[r²SCAN] tetragonal Sc5CoIr4 (#123), 193Ir Mössbauer spectrum: mean isomer shift against Ir metal = 1.21 mm/s
[r²SCAN] orthorhombic W3Mo13 (#38): states at Fermi level with spin-orbit coupling = 0.49 per eV per atom
[r²SCAN with spin–orbit coupling] La4N2Se2S (C2/m) (remark: The undoped crystal's own electrons and holes change the coefficient by 10 μV/K or more up to 10¹⁸ per cm³ at 900 K, and the second set's often at heavier doping and lower temperature too. Those values hang on the gap, and on giving electrons and holes the same relaxation time. r2SCAN usually makes a gap too narrow. HSE06 gives these bands a gap of 1.62 eV): undoped carriers of each sign (600 K) = 1.4e+15 per cm³, undoped carriers of each sign (900 K) = 1.3e+17 per cm³
[r²SCAN+rVV10] C5H6N2O2S (P-1): electron mass (at 7° from [011]) = 2.4 m_e, electron mass (at 19° from [110]) = 3.1 m_e, electron mass (at 23° from [1−11]) = 11 m_e
[r²SCAN+rVV10 shifted to the HSE06 gap] monoclinic Rb3SmSc2Te6 (#12): refractive index at 589 nm (perpendicular to the ab plane) = 2.65, refractive index at 589 nm (along b) = 3.08, refractive index at 589 nm (along a) = 3.08
[r²SCAN] orthorhombic Ti2PtPd (#65), neutral antisite Pt on the Ti sublattice (Pt_Ti), supercell of 32 atoms: density of states within about 0.4 eV of the Fermi level = 1.025 states/eV per atom
[r²SCAN+rVV10 shifted to the HSE06 gap] orthorhombic Rb2S5 (#19): refractive index at long wavelengths = 2.08, electronic permittivity = 4.32, refractive index at 589 nm = 2.20, birefringence at long wavelengths = 0.102, birefringence at 589 nm = 0.128, Abbe number = 8.8
[r²SCAN with spin–orbit coupling] cubic Sr2OsH6 (#225): valence split off energy = 0.45 eV, valence spin splitting = 0.00 meV, valence spin splitting coefficient α = 0.00 eV Å, conduction spin splitting = 0.00 meV, conduction spin splitting coefficient α = 0.00 eV Å